## IrAg2Zn8 [Immm]
r2SCAN meta-GGA results
unit-cell volume (22 atoms): 326.9 Å³
volume per atom: 14.86 Å³